Simulation summary

Compound, Symmetry, Functional, Remark, Result
chernovite (yttrium arsenate), -, PBE, -, net moment 0.00 μB per formula unit
YCu3GaTc3O12, R-3, r2SCAN+U, -, net moment 6.0 μB per formula unit
Ba2In2Se5, Pbca, r2SCAN+rVV10, -, total spin moment per formula unit 0.00 μB
CoTiO3, R-3, PBEsol, in its own antiferromagnetic order, total spin moment per formula unit 0.00 μB
Li14MgO8, F-43m, r2SCAN, -, net moment 0.00 μB per formula unit
MnPd3, P6_3/mmc, r2SCAN, -, magnetic moment per formula unit 5.05 μB
Al2WN4, P2_1/c, r2SCAN, -, total spin moment 0.00 μB/formula unit
GdNb2Fe10, Immm, PBE+U, another spin order may be lower, total magnetic moment per formula unit 11.36 μB
RbFe2F7, Cm, r2SCAN+U, -, magnetic moment 0.84 μB/formula unit
TlLaMo2O8, I-4, r2SCAN, -, magnetic moment 0.00 μB per formula unit
Sc2CoSi2, C2/m, r2SCAN, the magnetic order is undecided, magnetic moment per formula unit 0.13 μB
tetragonal diiron boride, -, r2SCAN, -, total spin moment 4.64 μB per formula unit
K4RuO4, I4/m, r2SCAN, -, net moment per formula unit 0.00 μB
NbCd7Sn8Sb8As8, P1, r2SCAN+rVV10, -, net magnetic moment per formula unit 0.00 μB
VCr2Cu, P4mm, r2SCAN, the magnetic order is undecided, net moment 0.00 μB/formula unit
MnRuNiAl, F-43m, r2SCAN+SOC, -, magnetic moment 4.05 μB per formula unit